First-principles data

Crystal; Space group; Theory; Energy above hull [meV/atom]; Cohesive energy [eV/atom]; States at Fermi level [per eV per atom]; Unenhanced Sommerfeld coefficient [mJ/(mol K²)]; Density [g/cm³]; Formation energy with spin-orbit coupling [eV/atom]
RuIrZnGe; F-43m; DFT (r2SCAN); 19; 4.94; 0.26; 2.44; 13.29; -0.237
monoclinic intermetallic Pd4Pt3Ga; C2/m, no. 12; DFT (r2SCAN); 58; 4.75; 1.14; 21.44; 15.01; -0.204